Task: estimate the r2SCAN result for Au1 Fe1 La2 N1 (space group P4/mmm).
Answer: total magnetic moment 0.00 μB/formula unit

Task: estimate the r2SCAN result for LiCuAl (space group P3m1).
Answer: total spin moment 0.00 μB/formula unit

Q: What does PBE+U give for spinel CdCr2S4 (space group Fd-3m)?
A: The net magnetisation per formula unit is 6.00 μB.

Q: What does PBEsol give for Hf6 N1 (space group P3̄1m)?
A: The magnetic moment per formula unit is 0.00 μB.